Simulation summary

We ran r²SCAN+rVV10 on a PrMg$_{2}$(100)/SrPd$_{2}$(100) junction and found that its work of separation is 2.49 J/m², its shortest distance across is 2.57 Å and its contact potential is -0.83 eV. When Pm-3m ZrIr3(100) on Im-3m Ir3Ge7(100) is calculated with r²SCAN+rVV10, the work of separation is 4.05 J/m², the shortest distance across is 2.42 Å and the contact potential is 0.56 eV.